Calculated properties

HSE run on ordered Sr₀.₈Ca₀.₂O in R-3m finished: calculated least direct gap = 4.98 eV, calculated band gap with spin-orbit coupling = 4.80 eV
HSE run on Ge0.75Sn0.25Se in Pnma, random alloy finished: calculated band gap = 1.4 eV
GGA-PBEsol run on CaSc₂TiO₆ in R-3 (remark: doubtful) finished: hole mass (harmonic mean over directions) = 1.127 m_e
r²SCAN+rVV10 with HSE06 band edges run on MgI2 on phosphorene (remark: this method failed a lab check: barrier for holes) finished: hole barrier from the lower sheet into the upper = 1.38 eV
r²SCAN+rVV10 run on In₃AsSe₃ in Pmn2₁, 300 K finished: cubic forces at classical thermal displacements percent of harmonic = 20, four phonon percent of heat carrying phonons scattering = 28, tunnelling percent of conductivity = 4
r²SCAN+rVV10 run on Tl₂RaO₂ in R-3m finished: electrons per atom (filled shells, Tl 6s) = 1.7, band centre from the valence band top (filled shells, Tl 6s) = -4.13 eV, electrons per atom (filled shells, Tl 6p) = 0.9, band centre from the valence band top (filled shells, Tl 6p) = -2.50 eV, electrons per atom (filled shells, O 2p) = 5.1, band centre from the valence band top (filled shells, O 2p) = -1.67 eV
r²SCAN+rVV10 with HSE06 band edges run on hexagonal SrTa₄O₁₁(10-12) on a monoclinic TiS₃(001) substrate finished: valence offset (film less substrate) = -0.964 eV, conduction offset (film less substrate) = 2.86 eV
r²SCAN run on La₄PdIn in C2/c finished: resistivity times mean free path along worst axis = 35.4 ×10⁻¹⁶ Ω m²
r²SCAN run on Zr₆AuBi in Pm-3 finished: electrons per atom (filled shells, Zr 4d) = 3.2, band centre from the Fermi level (filled shells, Zr 4d) = -1.54 eV, electrons per atom (filled shells, Au 5d) = 9.4, band centre from the Fermi level (filled shells, Au 5d) = -5.13 eV, electrons per atom (filled shells, Bi 6s) = 1.6, band centre from the Fermi level (filled shells, Bi 6s) = -12.07 eV
r²SCAN run on LaRh₂Si in Cmcm finished: electrons per atom (filled shells, La 5d) = 2.0, band centre from the Fermi level (filled shells, La 5d) = -2.60 eV, electrons per atom (filled shells, La 4f) = 0.2, band centre from the Fermi level (filled shells, La 4f) = -1.89 eV, electrons per atom (filled shells, Rh 4d) = 8.4, band centre from the Fermi level (filled shells, Rh 4d) = -2.68 eV
r²SCAN run on LaRhSn in P-62m finished: states at Fermi level with spin-orbit coupling = 0.82 per eV per atom
optB88-vdW run on LaYRh₂In₄ in C2/m, at 4.5 GPa finished: density of states within about 0.4 eV of the Fermi level = 0.503 states/eV per atom